Computed values

| crystal | space group | case | theory | remark | result |
|---|---|---|---|---|---|
| γ′-Pt₃Al | - | +2% (111) biaxial strain | LDA | - | density of states N(E) averaged over approximately EF ± 0.2 eV 0.686 states/eV per atom; average Fermi velocity 3.814 10⁵ m/s |
| Zn₂Cu | #129 | -1.2% (001) biaxial strain | vdW-DF-cx | - | density of states N(E) averaged over approximately EF ± 0.2 eV 0.217 states/eV per atom |
| Ta₃Nb₂W₅ | #10 | - | HSE06 | doubtful | density of states N(E) averaged over approximately EF ± 0.2 eV 0.614 states/eV per atom |
| Ti₂FeIr₂PdAl₂ | #115 | +2% (001) biaxial strain | LAK | - | density of states N(E) averaged over approximately EF ± 0.2 eV 0.444 states/eV per atom; spin polarization around the Fermi energy 16.95 %; maximum local spin moment 1.861 μ_B |
| Sc₂SiGe | #38 | shear strain of +3.38% between the [010] and [001] directions | HSE06 | - | density of states N(E) averaged over approximately EF ± 0.2 eV 0.395 states/eV per atom; average Fermi velocity 5.680 10⁵ m/s; strain energy 3.851 meV/atom; shear stress 2.009 GPa |
| CoNiCu2 | R-3m | - | optB88-vdW | - | density of states N(E) averaged over approximately EF ± 0.2 eV 0.942 states/eV per atom; average Fermi velocity 3.122 10⁵ m/s; spin polarization around the Fermi energy -54.00 %; maximum local spin moment 1.476 μ_B |
| Cu₂IrGa | #123 | - | HSE06 | - | density of states N(E) averaged over approximately EF ± 0.2 eV 0.179 states/eV per atom; average Fermi velocity 9.146 10⁵ m/s |
| In₂Ga₂NSb₃ | #156 | shear strain of +3.6% between the [112̄0] and [0001] directions | HSE06 | - | density of states N(E) averaged over approximately EF ± 0.2 eV 0.111 states/eV per atom; strain energy 2.675 meV/atom; shear stress 0.888 GPa |